monoclinic Ti2Mn4Ga3C3 (C2/c, #15) | DFT (r2SCAN) | plasma frequency 2.74 eV | √⟨v_F²⟩ 2.74 ×10⁵ m/s | resistivity–mean free path product (ρλ) 19.9 ×10⁻¹⁶ Ω m² | minimum plasma frequency 1.81 eV | Drude plasma energy (maximum over directions) 3.12 eV | ρ_0λ along the best axis 16.2 ×10⁻¹⁶ Ω m²
La3Ni2P2N3 (I4/mmm) | DFT (r2SCAN) | plasma frequency 3.09 eV | √⟨v_F²⟩ 3.94 ×10⁵ m/s | resistivity–mean free path product (ρλ) 22.0 ×10⁻¹⁶ Ω m² | minimum plasma frequency 1.19 eV | Drude plasma energy (maximum over directions) 3.69 eV | ρ_0λ along the best axis 15.7 ×10⁻¹⁶ Ω m²
monoclinic Ca3Pd4Si2 (C2/m, #12) | DFT (r2SCAN) | plasma frequency 4.10 eV | √⟨v_F²⟩ 5.94 ×10⁵ m/s | resistivity–mean free path product (ρλ) 19.7 ×10⁻¹⁶ Ω m² | minimum plasma frequency 1.50 eV | Drude plasma energy (maximum over directions) 6.10 eV | ρ_0λ along the best axis 10.2 ×10⁻¹⁶ Ω m²
tetragonal CuMg2GeSe4 (I-42m, #121) | r2SCAN+rVV10 | plasma frequency 2.05 eV | √⟨v_F²⟩ 3.10 ×10⁵ m/s | resistivity–mean free path product (ρλ) 38.3 ×10⁻¹⁶ Ω m² | minimum plasma frequency 0.91 eV | Drude plasma energy (maximum over directions) 2.42 eV | ρ_0λ along the best axis 27.9 ×10⁻¹⁶ Ω m²
tetragonal CoIn3 (P42/mnm, #136) | DFT (r2SCAN) | plasma frequency 2.25 eV | √⟨v_F²⟩ 4.21 ×10⁵ m/s | resistivity–mean free path product (ρλ) 41.9 ×10⁻¹⁶ Ω m² | minimum plasma frequency 2.19 eV | Drude plasma energy (maximum over directions) 2.36 eV | ρ_0λ along the best axis 37.4 ×10⁻¹⁶ Ω m²
tetragonal Fe19GaN5 (P4/m, #83) | DFT (r2SCAN) | plasma frequency 2.63 eV | √⟨v_F²⟩ 2.37 ×10⁵ m/s | resistivity–mean free path product (ρλ) 20.9 ×10⁻¹⁶ Ω m² | minimum plasma frequency 2.44 eV | Drude plasma energy (maximum over directions) 2.96 eV | ρ_0λ along the best axis 15.0 ×10⁻¹⁶ Ω m²
tetragonal Sc5PtAg4 (P4/mmm, #123) | DFT (r2SCAN) | plasma frequency 4.86 eV | √⟨v_F²⟩ 5.21 ×10⁵ m/s | resistivity–mean free path product (ρλ) 11.3 ×10⁻¹⁶ Ω m² | minimum plasma frequency 4.19 eV | Drude plasma energy (maximum over directions) 5.16 eV | ρ_0λ along the best axis 10.1 ×10⁻¹⁶ Ω m²
orthorhombic ZrIrCu (Cmcm, #63) | DFT (r2SCAN) | plasma frequency 4.10 eV | √⟨v_F²⟩ 4.25 ×10⁵ m/s | resistivity–mean free path product (ρλ) 13.7 ×10⁻¹⁶ Ω m² | minimum plasma frequency 3.82 eV | Drude plasma energy (maximum over directions) 4.24 eV | ρ_0λ along the best axis 12.2 ×10⁻¹⁶ Ω m²
Y5P4Se (C2/m) | DFT (r2SCAN) | plasma frequency 3.54 eV | √⟨v_F²⟩ 7.86 ×10⁵ m/s | resistivity–mean free path product (ρλ) 31.5 ×10⁻¹⁶ Ω m² | minimum plasma frequency 3.27 eV | Drude plasma energy (maximum over directions) 3.78 eV | ρ_0λ along the best axis 28.3 ×10⁻¹⁶ Ω m²
tetragonal HfPdAs2 (P4/nmm, #129) | DFT (r2SCAN) | plasma frequency 5.03 eV | √⟨v_F²⟩ 5.15 ×10⁵ m/s | resistivity–mean free path product (ρλ) 13.7 ×10⁻¹⁶ Ω m² | minimum plasma frequency 3.50 eV | Drude plasma energy (maximum over directions) 5.64 eV | ρ_0λ along the best axis 11.2 ×10⁻¹⁶ Ω m²
ScNbB4 (Immm) | DFT (r2SCAN) | plasma frequency 4.23 eV | √⟨v_F²⟩ 7.10 ×10⁵ m/s | resistivity–mean free path product (ρλ) 20.5 ×10⁻¹⁶ Ω m² | minimum plasma frequency 4.14 eV | Drude plasma energy (maximum over directions) 4.32 eV | ρ_0λ along the best axis 20.0 ×10⁻¹⁶ Ω m²
tetragonal Ca2AuSb (P4/mmm, #123) | r2SCAN+rVV10 | plasma frequency 4.08 eV | √⟨v_F²⟩ 7.68 ×10⁵ m/s | resistivity–mean free path product (ρλ) 24.0 ×10⁻¹⁶ Ω m² | minimum plasma frequency 2.27 eV | Drude plasma energy (maximum over directions) 6.29 eV | ρ_0λ along the best axis 10.4 ×10⁻¹⁶ Ω m²
orthorhombic Pd8Al2Sb (Imm2, #44) | DFT (r2SCAN) | plasma frequency 4.72 eV | √⟨v_F²⟩ 5.64 ×10⁵ m/s | resistivity–mean free path product (ρλ) 13.1 ×10⁻¹⁶ Ω m² | minimum plasma frequency 4.47 eV | Drude plasma energy (maximum over directions) 5.14 eV | ρ_0λ along the best axis 11.4 ×10⁻¹⁶ Ω m²
orthorhombic Re2P (Pnma, #62) | DFT (r2SCAN) | plasma frequency 4.36 eV | √⟨v_F²⟩ 4.93 ×10⁵ m/s | resistivity–mean free path product (ρλ) 13.3 ×10⁻¹⁶ Ω m² | minimum plasma frequency 3.84 eV | Drude plasma energy (maximum over directions) 4.70 eV | ρ_0λ along the best axis 11.8 ×10⁻¹⁶ Ω m²
monoclinic Tl2Pd2US4 (C2/m, #12) | DFT (r2SCAN) | plasma frequency 1.08 eV | √⟨v_F²⟩ 2.24 ×10⁵ m/s | resistivity–mean free path product (ρλ) 106 ×10⁻¹⁶ Ω m² | minimum plasma frequency 0.49 eV | Drude plasma energy (maximum over directions) 1.67 eV | ρ_0λ along the best axis 50.0 ×10⁻¹⁶ Ω m²
monoclinic V6O13 (C2/m, #12) | r2SCAN+U | plasma frequency 1.30 eV | √⟨v_F²⟩ 2.86 ×10⁵ m/s | resistivity–mean free path product (ρλ) 97.1 ×10⁻¹⁶ Ω m² | minimum plasma frequency 0.17 eV | Drude plasma energy (maximum over directions) 2.13 eV | ρ_0λ along the best axis 38.4 ×10⁻¹⁶ Ω m²
cubic Sr2FeAlO6 (Fm-3m, #225) | r2SCAN+U | plasma frequency 0.70 eV | √⟨v_F²⟩ 1.78 ×10⁵ m/s | resistivity–mean free path product (ρλ) 212 ×10⁻¹⁶ Ω m²
rhombohedral Nb3Fe8Ni (R3m, #160) | DFT (r2SCAN) | plasma frequency 2.42 eV | √⟨v_F²⟩ 1.71 ×10⁵ m/s | resistivity–mean free path product (ρλ) 16.3 ×10⁻¹⁶ Ω m² | minimum plasma frequency 2.13 eV | Drude plasma energy (maximum over directions) 2.55 eV | ρ_0λ along the best axis 14.7 ×10⁻¹⁶ Ω m²
Ba2Sr3Si4 (P21/c) | DFT (r2SCAN) | plasma frequency 0.84 eV | √⟨v_F²⟩ 1.42 ×10⁵ m/s | resistivity–mean free path product (ρλ) 108 ×10⁻¹⁶ Ω m² | minimum plasma frequency 0.70 eV | Drude plasma energy (maximum over directions) 1.05 eV | ρ_0λ along the best axis 74.0 ×10⁻¹⁶ Ω m²
orthorhombic YScIn2 (Pmmm, #47) | DFT (r2SCAN) | plasma frequency 3.55 eV | √⟨v_F²⟩ 4.57 ×10⁵ m/s | resistivity–mean free path product (ρλ) 20.3 ×10⁻¹⁶ Ω m² | minimum plasma frequency 3.11 eV | Drude plasma energy (maximum over directions) 4.07 eV | ρ_0λ along the best axis 16.7 ×10⁻¹⁶ Ω m²
TiMn3 (Cm) | DFT (r2SCAN) | plasma frequency 0.96 eV | √⟨v_F²⟩ 0.91 ×10⁵ m/s | resistivity–mean free path product (ρλ) 54.3 ×10⁻¹⁶ Ω m² | minimum plasma frequency 0.81 eV | Drude plasma energy (maximum over directions) 1.14 eV | ρ_0λ along the best axis 42.3 ×10⁻¹⁶ Ω m²
tetragonal YCu4Al8 (I4/mmm, #139) | DFT (r2SCAN) | plasma frequency 4.42 eV | √⟨v_F²⟩ 6.73 ×10⁵ m/s | resistivity–mean free path product (ρλ) 17.7 ×10⁻¹⁶ Ω m² | minimum plasma frequency 4.39 eV | Drude plasma energy (maximum over directions) 4.48 eV | ρ_0λ along the best axis 17.0 ×10⁻¹⁶ Ω m²
La6Mg5In (Cmmm) | DFT (r2SCAN) | plasma frequency 2.53 eV | √⟨v_F²⟩ 2.53 ×10⁵ m/s | resistivity–mean free path product (ρλ) 21.4 ×10⁻¹⁶ Ω m² | minimum plasma frequency 2.23 eV | Drude plasma energy (maximum over directions) 2.74 eV | ρ_0λ along the best axis 19.9 ×10⁻¹⁶ Ω m²
orthorhombic Sr2Ag3Al5 (Ibam, #72) | DFT (r2SCAN) | plasma frequency 4.14 eV | √⟨v_F²⟩ 5.73 ×10⁵ m/s | resistivity–mean free path product (ρλ) 17.7 ×10⁻¹⁶ Ω m² | minimum plasma frequency 4.09 eV | Drude plasma energy (maximum over directions) 4.17 eV | ρ_0λ along the best axis 16.6 ×10⁻¹⁶ Ω m²